Computed values

Crystal; Symmetry; Method; Result
germanium carbide; R-3m; PET-MAD-S 1.6 (machine-learned potential); "volume of the conventional unit cell (hexagonal axes) 146.6 Å³; number of formula units Z 6"
MoPt2; Immm; OFR2; "cell volume 89.71 Å³; number of formula units Z 2"
rubidium hexaiodopalladate(IV); Fm-3m; PET-OMat-S (machine-learned potential); "unit cell volume (36 atoms) 1500 Å³; volume per atom 41.66 Å³"
GeSiCSn; Pmm2; PET-OMat-S (machine-learned potential); "unit-cell volume 75.26 Å³; number of atoms in the cell 4"